Calculations on BaPdPtGa (space group R3m, no. 160) with r2SCAN yield an elastic stiffness constant C11 of 115 GPa, an elastic stiffness constant C12 of 59.7 GPa, an elastic stiffness constant C13 of 39.7 GPa, an elastic stiffness constant C33 of 91.8 GPa, an elastic stiffness constant C44 of 16.4 GPa and an elastic stiffness constant C14 of 1.7 GPa. With r2SCAN, we obtain for Y6Rh5Zn (space group Immm, no. 71) an elastic stiffness constant C44 of 36.8 GPa, an elastic stiffness constant C55 of 40.4 GPa and an elastic stiffness constant C66 of 37.3 GPa. Calculations on Ta11Ru (space group Immm) with r2SCAN yield an elastic stiffness constant C44 of 78.4 GPa, an elastic stiffness constant C55 of 70.2 GPa and an elastic stiffness constant C66 of 73.9 GPa. Calculations on TaWSe4 (space group Pm, no. 6) with r2SCAN+rVV10 yield an elastic stiffness constant C44 of 14.9 GPa, an elastic stiffness constant C55 of 14.4 GPa, an elastic stiffness constant C66 of 71.1 GPa, an elastic stiffness constant C15 of -3.5 GPa, an elastic stiffness constant C25 of 3.3 GPa and an elastic stiffness constant C35 of 0.2 GPa. Calculations on cobalt diphosphide (space group P2_1/c, no. 14) with r2SCAN yield an elastic stiffness constant C11 of 370 GPa, an elastic stiffness constant C12 of 54.1 GPa, an elastic stiffness constant C13 of 84.5 GPa, an elastic stiffness constant C22 of 454 GPa, an elastic stiffness constant C23 of 56.0 GPa and an elastic stiffness constant C33 of 379 GPa. With r2SCAN, we obtain for Sr3Mg7In4 (space group C2/m, no. 12) an elastic stiffness constant C44 of 33.3 GPa, an elastic stiffness constant C55 of 12.9 GPa, an elastic stiffness constant C66 of 26.9 GPa, an elastic stiffness constant C15 of -3.1 GPa, an elastic stiffness constant C25 of -3.6 GPa and an elastic stiffness constant C35 of 6.9 GPa. Calculations on Y4SiSbSe2 (space group P2/m) with r2SCAN+rVV10 yield an elastic stiffness constant C11 of 131 GPa, an elastic stiffness constant C12 of 37.6 GPa, an elastic stiffness constant C13 of 48.3 GPa, an elastic stiffness constant C22 of 134 GPa, an elastic stiffness constant C23 of 50.9 GPa and an elastic stiffness constant C33 of 122 GPa. With r2SCAN, we obtain for Y4Hf3O12 (space group P-1, no. 2) an elastic stiffness constant C45 of -1.9 GPa, an elastic stiffness constant C46 of 3.4 GPa and an elastic stiffness constant C56 of 6.7 GPa. Calculations on BaGeTe2 (space group C2/c, no. 15) with r2SCAN+rVV10 yield an elastic stiffness constant C44 of 2.7 GPa, an elastic stiffness constant C55 of 9.2 GPa, an elastic stiffness constant C66 of 25.5 GPa, an elastic stiffness constant C15 of 2.2 GPa, an elastic stiffness constant C25 of -0.7 GPa and an elastic stiffness constant C35 of 4.6 GPa. Calculations on Mg7Al22O40 (space group Cm, no. 8) with r2SCAN yield an elastic stiffness constant C11 of 374 GPa, an elastic stiffness constant C12 of 129 GPa, an elastic stiffness constant C13 of 98.0 GPa, an elastic stiffness constant C22 of 396 GPa, an elastic stiffness constant C23 of 98.3 GPa and an elastic stiffness constant C33 of 416 GPa. Calculations on Ca2RhGa6 (space group C2/m, no. 12) with r2SCAN yield an elastic stiffness constant C11 of 120 GPa, an elastic stiffness constant C12 of 31.1 GPa, an elastic stiffness constant C13 of 62.5 GPa, an elastic stiffness constant C22 of 143 GPa, an elastic stiffness constant C23 of 71.4 GPa and an elastic stiffness constant C33 of 114 GPa. With r2SCAN, we obtain for zirconium silicon sulfide (space group P4/nmm, no. 129) an elastic stiffness constant C11 of 273 GPa, an elastic stiffness constant C12 of 71.7 GPa, an elastic stiffness constant C13 of 80.5 GPa, an elastic stiffness constant C33 of 195 GPa, an elastic stiffness constant C44 of 91.0 GPa and an elastic stiffness constant C66 of 129 GPa.